rock-salt cadmium sulphide [Fm-3m], substitutional P on the S site by r2SCAN with HSE06 band edges → zero phonon line (hole capture at charge -1) 0.88 eV, relaxation energy (hole capture at charge -1) 0.27 eV, mean phonon energy (hole capture at charge -1) 20 meV, lower bound on the Huang Rhys factor (hole capture at charge -1) 13.7, classical barrier to nonradiative capture (hole capture at charge -1) 0.34 eV, emission peak if radiative (hole capture at charge -1) 0.60 eV
Cu5La2Pd5 [Pmmm] by r2SCAN meta-GGA → volume 16.9 Å³ per atom
Au14ZnGa [Cmmm] by r2SCAN meta-GGA → colour CIELAB (L*) 83, colour CIELAB (a*) 10, colour CIELAB (b*) 16, colour CIELAB (C*) 19
Sr5Sb3F [I4/mcm], holes by HSE06 with spin–orbit coupling → highest power factor over relaxation time (300 K) 2.9 ×10¹⁰ W/(m K² s), highest power factor over relaxation time (600 K) 9.1 ×10¹⁰ W/(m K² s), highest power factor over relaxation time (900 K) 17 ×10¹⁰ W/(m K² s)
AgF5Si [C2/c] by r2SCAN meta-GGA → hole mass (at 6° from c) 14 m_e, hole mass (along b) 22 m_e, hole mass (at 6° from the normal to the bc plane) 33 m_e
Ca6PtAg [Amm2] by r2SCAN meta-GGA → nearest neighbours (Ca–Pt) 2.93 Å, nearest neighbours (Ca–Ag) 3.12 Å
amorphous Sc2O3, substitutional Nb on the Sc site, mean over sites by HSE06 hybrid DFT (remark: this method missed its lab check; a learned potential made the glass; only 3 of 6 sites gave a value) → vertical level above valence band (charge -1 to 0) 3.73 eV, vertical level below conduction band (charge -1 to 0) 1.86 eV
MgHg3Se4 [Amm2] by DFT-LDA (remark: doubtful: it includes the strain energy of another functional's geometry) → energy relative to the I-42m order -1.661 meV/atom
AgNiSbS3 [P212121], Sn on Sb's site, in the growth that favours it most by r2SCAN with HSE06 band edges → formation energy with Fermi level in mid gap 0.68 eV
TiZn [Pmma] by r2SCAN meta-GGA → volume 15.5 Å³ per atom
CsRb2TcO4 [I-42m] by GGA-PBEsol (remark: doubtful: the cells may be in different spin or electronic states, so their differences needn't come from the stated change) → volume 21.3 Å³ per atom
Ge2Mo3Nb3Si [P-62m] by GGA-PBEsol → density of states within about 0.2 eV of the Fermi level 0.401 states/eV per atom, shear modulus (Hill average) 111.6 GPa, Young's modulus (Hill average) 287.3 GPa, elastic constant C11 372.0 GPa, elastic constant C12 163.5 GPa, elastic constant C13 159.2 GPa
Ca2SbF [Cmce] by r2SCAN+rVV10 → hole mass (along a) 0.25 m_e, hole mass (along c) 0.37 m_e, hole mass (along b) 0.95 m_e
ErSi/ZnSe(001) metal-semiconductor junction by r2SCAN with HSE06 band edges (remark: this method failed a lab check: a barrier's change between two contacts on one III–V crystal; this method failed a lab check: a barrier's change between two nitrides or other such compounds on Si or Ge; 4f levels left out) → electron barrier 0.87 eV, hole barrier 1.43 eV
Ca3Pt4Sc [P4/mmm] by vdW-DF-cx+U (remark: doubtful) → density of states within about 0.2 eV of the Fermi level 0.483 states/eV per atom
InO3Sc [P2/m], on the lattice of GaInO3 by HSE06 hybrid DFT → calculated band gap 2.98 eV